{"compound": "Co (0001) on HfSiO₄ (101)", "method": "r²SCAN+rVV10 with HSE06 band edges", "Schottky barrier Φn [eV]": 3.75}
{"compound": "Sr₂InNbO₆", "space_group": "P2₁/c, monoclinic", "method": "r2SCAN", "% change in a per 1% change in cell volume": 0.31, "per cent change in b-axis length for a unit-cell volume change of 1 per cent": 0.35, "percent c-axis strain at 1% volumetric strain": 0.33}